Ba2Pd3In5 [Ibam, No. 72]
functional: r²SCAN
total magnetization: 0.00 μB per formula unit

Co2TcO4 [Imma, No. 74]
functional: PBE+U
magnetic moment per formula unit: 2.9 μB

W7Mo [R-3m, No. 166]
functional: r²SCAN
magnetic moment per formula unit: 0.00 μB

CuPuH2Cl8 [P-1, No. 2]
functional: r2SCAN+rVV10
net magnetic moment: 3.0 μB/formula unit

β-FeSe [P4/nmm]
functional: OFR2
remark: in its own antiferromagnetic order
total magnetic moment per formula unit: 0.00 μB

Heusler Pd2TiSn
functional: rVV10
net magnetic moment: 0.00 μB per formula unit

Co4RuNi [P-6m2, No. 187]
functional: r²SCAN
remark: another spin order may be lower
net moment per formula unit: 7.67 μB

HfRh3B [Pm-3m, No. 221]
functional: r²SCAN
total spin moment per formula unit: 0.00 μB